Formula	Symmetry	experiment	Theory	Energy above hull [meV/atom]	Cohesive energy [eV/atom]	Density [g/cm³]
AsBeCsO4	Pna2_1, orthorhombic	-	r2SCAN	0.0	4.77	4.34
MgAl6O10	Cm	-	r2SCAN	49	6.28	3.62
CKN5O3	P2/c, monoclinic	-	r2SCAN	656	4.27	2.13
SiP	R-3m	SiP (Cmc21): density 2.4 g/cm³ (powder)	r2SCAN+rVV10	0.0	4.35	2.39